{"compound": "AgZrPd2", "space_group": "P4/mmm", "method": "PBEsol", "K_0 [GPa]": 160}
{"compound": "ZrPt2Sn", "space_group": "P42/mmc", "method": "SevenNet-0 (machine-learned potential)", "remark": "doubtful: it relaxed to a cell whose proportions differ from the given one's by over 8%", "K_0 [GPa]": 133}
{"compound": "SrGaP", "space_group": "Pnma", "method": "r2SCAN", "K_0 [GPa]": 36}
{"compound": "MnFe2Pt9", "space_group": "P4/mmm", "method": "PBEsol", "remark": "not the ground state", "K_0 [GPa]": 254}